DFT results

Pu2C3-type dithorium tricarbide
functional: r2SCAN meta-GGA
theoretical density: 10.56 g/cc
energy relative to the most stable decomposition products: 22 meV per atom
energy of cohesion: 7.32 eV atom⁻¹
total DOS at the Fermi energy: 0.37 per eV per atom

rhombohedral K2 O4 Sc1 Y1 in R-3m, temperature: 300
functional: r2SCAN meta-GGA
lattice thermal conductivity along the c axis at 300 K (BTE, r2SCAN): 3.19 W/(m K)

antiperovskite Sc$_3$InN(100) surface
functional: RPBE
DFT-RPBE adsorption energy E$_{ads}$ of N: -2.97 eV

Fd-3m Pd13Te3(100) on R-3m AgInO2(01-12)
functional: r2SCAN+rVV10 with HSE06 band edges
remark: this method failed a lab check: a barrier's change between two metals on one substrate
n-SBH: 0.25 eV
p-SBH: 1.37 eV

Sr2CeCrO6 in P21/c
functional: r2SCAN+U
electron DOS mass m$_{de}$: 9.3 m₀
N$_c$ at 300 K: 7.2e+20 cm^-3
energy difference from the first conduction band to the next with the same spin: 0.00 eV
separation between E$_c$↑ and E$_c$↓: 1.14 eV
hole eff. mass: 3.0 m₀
hole DOS effective mass: 4.5 m₀

Li3PtIn3O8 in R-3m
functional: r2SCAN shifted to the HSE06 gap
lowest photon energy with direct absorption coefficient α$_{dir}$ ≥ 1 μm⁻¹: 4.26 eV
computed offset of the absorption onset above the band gap: 0.52 eV
lowest photon energy with direct absorption coefficient α$_{dir}$ ≥ 10 μm⁻¹: 5.37 eV
α$_{direct}$ at λ = 589 nm: 0.00 per μm
limiting efficiency of a 0.5-micrometre-thick solar cell based on the direct absorption spectrum: 0.0 %

ThTi6N2 in P21212
functional: r2SCAN meta-GGA
theoretical density: 6.41 g/cc
energy relative to the most stable decomposition products: 23 meV per atom
energy of cohesion: 5.80 eV atom⁻¹
total DOS at the Fermi energy: 0.55 per eV per atom

CaLaAl3O7 in Cmm2
functional: r2SCAN meta-GGA
square root of the per-axis mean-square displacement (MSD) of Ca at 0 K: 0.053 angstrom
square root of the per-axis mean-square displacement (MSD) of La at 0 K: 0.034 angstrom
square root of the per-axis mean-square displacement (MSD) of Al at 0 K: 0.044 angstrom
square root of the per-axis mean-square displacement (MSD) of O at 0 K: 0.059 angstrom

orthorhombic Mo6 Nb1 in Fmmm
functional: HSEsol
computed electronic band gap: 0.00 eV

cubic Cr2 Mo1 V1 in Fm-3m
functional: r2SCAN meta-GGA
real relative permittivity (n² − k²) at 633 nm: 20
ε$_2$ at 633 nm: 33

Mg9Si5 in P63/m, (10-10) surface, ending in 2 Mg over Mg3Si3
functional: r2SCAN meta-GGA
specific surface energy: 1.10 J m-2

tetragonal Mg1 Zr3 in I4/mmm
functional: r2SCAN meta-GGA
remark: doubtful
Drude plasma energy ħω_p along the c axis: 2.378 eV

tetragonal Mo4 Ta3 Ti1 in P4/mmm
functional: r2SCAN meta-GGA
real relative permittivity (n² − k²) at 633 nm: -2.3
ε$_2$ at 633 nm: 16

monoclinic Ge2 Pb3 Si4 Sn3 in Cm
functional: WC
computed electronic band gap: 0.00 eV

cubic F3 In1 V1 in Pm-3m, (111) biaxial strain, ε = -3%
functional: WC
net spin moment: 0.00 μB per atom

Rh(111)/ZrO$_2$(101) (tetragonal zirconia type) interface
functional: r2SCAN+rVV10 with HSE06 band edges
n-SBH: 2.33 eV

monoclinic Co2 Se3 Ti1 in P2$_1$/m
functional: r2SCAN+rVV10
geometric thickness of one layer (without vdW radii): 3.44 angstrom
lattice strain on going from bulk to free-standing monolayer: 0.0 %
repeat distance per layer in the bulk: 6.27 angstrom
shortest distance between atoms in adjacent layers: 3.61 angstrom

orthorhombic N5 Si3 Y1 in P2$_1$2$_1$2$_1$, S$_\text{N}$, crystallographic site 4a located at 0.18, 0.7, 0.7
functional: r2SCAN with HSE06 band edges
(-1/+1) CTL above the VBM: 4.00 eV
(-1/+1) CTL below the CBM: 1.15 eV

monoclinic Br1 Cl3 Ir1 in Cc
functional: r2SCAN+rVV10
V$_{zz}$(Br): 43.2 ×10²¹ V/m²
EFG asymmetry parameter η at the Br site: 0.39
magnitude of e²qQ/h at the Br site: 323 MHz
highest ν$_{NQR}$(Br): 165 MHz

monoclinic Mg5 Pd2 Sc4 in P2/m
functional: r2SCAN meta-GGA
elastic stiffness constant C$_{11}$: 90.9 GPa
elastic stiffness constant C$_{12}$: 29.5 GPa
elastic stiffness constant C$_{13}$: 35.9 GPa
elastic stiffness constant C$_{22}$: 72.3 GPa
elastic stiffness constant C$_{23}$: 42.4 GPa
elastic stiffness constant C$_{33}$: 105 GPa

hexagonal Ba1 O3 Pd1 in P6$_3$mc
functional: r2SCAN meta-GGA
electron–LO-phonon coupling constant α$_e$: 3.57
binding energy of the electron polaron: 129 meV
polaron mass for electrons: 3.6 m₀
hole polaron coupling constant (Froehlich alpha): 6.14
average energy of the polar longitudinal-optic modes: 35 meV

triclinic C$_{16}$H$_{14}$ClNO$_3$S in P1
functional: r2SCAN+rVV10
bulk modulus: 13 GPa

triclinic Mo20 O49 in P1
functional: r2SCAN+U
net spin moment: 0.03 μB per atom

corundum (aluminum(III) oxide), C$_\text{Al}$–C$_\text{O}$ complex
functional: HSE06 hybrid DFT
remark: a level of C_Al–C_O may be missing
association energy (energy cost of separating the pair) for C$_\text{Al}$ (q = +1) + C$_\text{O}$ (q = +2) ⇌ (C$_\text{Al}$–C$_\text{O}$) (q = +3): 3.98 eV
association energy (energy cost of separating the pair) for C$_\text{Al}$ (q = +1) + C$_\text{O}$ (q = -1) ⇌ (C$_\text{Al}$–C$_\text{O}$) (q = 0): 4.16 eV
association energy (energy cost of separating the pair) for C$_\text{Al}$ (q = 0) + C$_\text{O}$ (q = -1) ⇌ (C$_\text{Al}$–C$_\text{O}$) (q = -1): 5.39 eV
association energy (energy cost of separating the pair) for C$_\text{Al}$ (q = -1) + C$_\text{O}$ (q = -2) ⇌ (C$_\text{Al}$–C$_\text{O}$) (q = -3): 4.34 eV

tetragonal Cd1 Cu2 Se4 Si1 in I-42m, hole transport
functional: r2SCAN + spin-orbit coupling
remark: The undoped crystal's own electrons and holes change the coefficient by 10 μV/K or more up to 10¹⁹ per cm³ at 900 K, and the second set's often at heavier doping and lower temperature too. Those values hang on the gap, and on giving electrons and holes the same relaxation time. r2SCAN usually makes a gap too narrow. HSE06 gives these bands a gap of 1.45 eV
S (900 K, doping 1e+18 cm⁻³): 47 uV/K
S (900 K, doping 1e+19 cm⁻³): 545 uV/K
S (900 K, doping 1e+20 cm⁻³): 372 uV/K
S (900 K, doping 1e+21 cm⁻³): 192 uV/K

monoclinic Fr1 Mn1 Se2 in C2/c
functional: r2SCAN+rVV10
distance to the convex hull: 55 meV per atom
theoretical density: 5.42 g/cc
heat of formation with spin-orbit effects included: -1.049 eV atom⁻¹

cubic MgSe(100) on TiO$_2$(112) (I4$_1$/amd)
functional: r2SCAN+rVV10
W$_{sep}$: 1.16 J m-2
closest atomic contact across the interface: 1.99 angstrom
interface dipole: -0.820 eV

tetragonal In1 Nb2 Ni2 in P4$_2$/mnm
functional: r2SCAN meta-GGA
L* value: 80
CIE a*: 1
CIELAB b* (+ yellow, − blue): 2
CIE 1976 a,b chroma: 2

monoclinic Cu1 La3 O6 in P2/m
functional: r2SCAN+U
theoretical density: 6.43 g/cc
energy relative to the most stable decomposition products: 8 meV per atom

BiTeBr/ZrSeS van der Waals heterostructure
functional: HSE06 with r2SCAN's spin-orbit shift
computed bandgap of ZrSeS: 1.38 eV
computed bandgap of BiTeBr: 1.41 eV

monoclinic nickel dithiocyanate (Ni(SCN)$_2$) in C2/m
functional: r2SCAN+rVV10
electron effective mass along the b axis: 1.3 m₀
effective electron mass at 2° to the a* axis: 13 m₀
electron effective mass along a direction 2° from [001]: 44 m₀

orthorhombic Ag1 Ta2 Zn1 in Cmm2
functional: r2SCAN meta-GGA
Ag–Zn nearest-neighbor distance: 2.72 angstrom
Ta–Zn nearest-neighbor distance: 2.77 angstrom
smallest tantalum–tantalum separation d$_{min}$: 2.80 angstrom